First-principles data

| compound | space group | method | remark | result |
|---|---|---|---|---|
| TiW2NbO8 | Pmmm | PET-OMat-S (machine-learned potential) | doubtful: it relaxed to a cell whose proportions differ from the given one's by over 8% | unit cell volume 143.8 Å³; number of formula units Z 1; volume per atom 11.98 Å³ |
| nickel aluminum sulfide NiAl$_2$S$_4$ | P$\bar{3}$m1, no. 164 | r2SCAN+rVV10 | - | volume of the conventional unit cell 135.3 Å³; number of atoms in the cell 7 |
| lithium titanium nitride LiTi$_2$N$_3$ | Cmcm, no. 63 | PBE | - | unit-cell volume 270.7 Å³; number of formula units Z 4; volume per atom 11.28 Å³ |
| potassium sodium indium fluoride K$_2$NaInF$_6$ | I4/m, no. 87 | SevenNet-l3i5 (machine-learned potential) | - | unit cell volume 328.4 Å³; number of atoms in the cell 20 |
| MgSc4Ag5 | P4/mmm | r2SCAN+D3(BJ)-ATM | - | unit-cell volume (10 atoms) 193.3 Å³ |
| NbMoSiC | P-6m2 | PBEsol | - | unit cell volume 104.7 Å³; number of atoms in the cell 8 |
| cesium lithium molybdenum oxide CsLiMoO$_4$ | F$\bar{4}$3m, no. 216 | r²SCAN | - | unit cell volume 595.8 Å³; number of formula units Z 4; volume per atom 21.28 Å³ |
| Sc$_2$SeO | R$\bar{3}$m, no. 166 | HSE06 | - | unit cell volume (hexagonal axes, 12 atoms) 182.5 Å³; volume per atom 15.21 Å³ |